First-principles data

- InTeSe (P2$_1$/c): HSE06 calculated band gap 1.35 eV
- Na$_2$Al$_2$Po$_3$Te (Fmm2): revPBE0 calculated band gap 2.36 eV